Simulation summary

crystal & space group & theory & result \\
\hline
tetragonal Ir$_{6}$SiGe & I$\bar{4}$2m & r2SCAN meta-GGA & conventional cell volume 223.9 Å³; number of atoms in the cell 16 \\
tetragonal ScNiBC & P4/nmm & DFT (PBEsol) & conventional cell volume (8 atoms) 83.36 Å³ \\
HfNb2Si2C5 & R3m & r2SCAN-L & conventional cell volume (hexagonal axes) 391.5 Å³; number of formula units Z 3 \\
La2Ni3PtSi3Ge & P-4m2 & SevenNet-0 (machine-learned potential) & conventional cell volume (Z = 1) 170.3 Å³ \\